| compound | symmetry | method | result |
|---|---|---|---|
| Sc$_{3}$Si$_{4}$Bi$_{3}$ | No. 189 | r2SCAN+rVV10 | cell volume (50 atoms) 1128 Å³ |
| ordered CdSe$_{0.5}$Te$_{0.5}$ | No. 115 | PET-MAD-S 1.6+D3(BJ) (machine-learned potential) | cell volume 125.7 Å³; number of atoms in the cell 4 |
| Li2SrSnSe4 | I-42m | GGA-PBEsol | cell volume (16 atoms) 396.0 Å³; volume per atom 24.75 Å³ |
| PbGe$_{5}$ | No. 44 | rSCAN | cell volume (Z = 2) 309.1 Å³ |